DFT results

| compound | symmetry | method | abs. cross section per particle volume (small sphere in water, 400–700 nm) [μm²/μm³] | abs. cross section per particle volume (small sphere in water, 700–1350 nm) [μm²/μm³] |
|---|---|---|---|---|
| tetragonal Cu₂InSnSe₄ | I4̄2m | r²SCAN+rVV10 | 8.5 | 6.1 |
| orthorhombic Ti₄FeN₂ | Cmcm | DFT-r2SCAN | 12 | 4.3 |
| tetragonal Ti₂AlSn | I4̄m2 | DFT-r2SCAN | 15 | 4.8 |
| orthorhombic Pd₈AgSi₂ | Immm | DFT-r2SCAN | 19 | 4.3 |
| Ti2PdN | P63/mmc | DFT-r2SCAN | 15 | 5.0 |
| monoclinic BaIrSn | C2/m | DFT-r2SCAN | 18 | 5.9 |
| tetragonal Ba₂MgSn₇ | P4̄m2 | DFT-r2SCAN | 13 | 3.8 |
| orthorhombic Ti₃Ni₂Si₃ | Cmcm | DFT-r2SCAN | 14 | 5.3 |
| Mg4Al5 | P63/mmc | DFT-r2SCAN | 7.6 | 2.3 |
| cubic Cr₃GaC | Pm3̄m | DFT-r2SCAN | 11 | 3.1 |
| tetragonal MgTa₄Pt₅ | P4/mmm | DFT-r2SCAN | 15 | 3.9 |
| Ba2Pd3Ag | R-3m | DFT-r2SCAN | 16 | 6.4 |